DFT results

We ran DFT-r2SCAN on LaRhCuGa2 in I-4m2, No. 119 and found that its La 5d projected DOS at the Fermi level (states/eV per La atom) is 1.26, its La 4f projected DOS at the Fermi level (states/eV per La atom) is 0.11, its Rh 4d projected DOS at the Fermi level (states/eV per Rh atom) is 1.03, its Cu 3d projected DOS at the Fermi level (states/eV per Cu atom) is 0.18, its Ga 4s projected DOS at the Fermi level (states/eV per Ga atom) is 0.065 and its Ga 4p projected DOS at the Fermi level (states/eV per Ga atom) is 0.83.
We ran PET-MAD-S 1.6 (machine-learned potential) on ordered In2S0.5Se2.5 in C2/m, No. 12 and found that its ΔHf is -0.63 eV per atom.
When Ag2MgTiSe4 in I-4, No. 82 is calculated with r²SCAN+rVV10 shifted to the HSE06 gap, the n(0) is 2.65, the high-frequency dielectric constant is 7.00, the refractive index at 589 nm is 3.10, the birefringence Δn at long wavelengths is 0.065, the birefringence at 589 nm is 0.087 and the direct absorption onset at α = 1 μm⁻¹ is 2.40 eV.
When ScRh4Cd3 in I4/mmm, No. 139 is calculated with DFT-r2SCAN, the mean atomic volume is 16.2 Å³ per atom.